orthorhombic La2Y2PtCu3 (space group #25), Pmm2 order with 50% unlike pairs by hybrid DFT (HSE06) (remark: doubtful: it includes the strain energy of another functional's geometry) → total energy with respect to the Pmm2 configuration with 75% unlike-atom pairs -1.678 meV/atom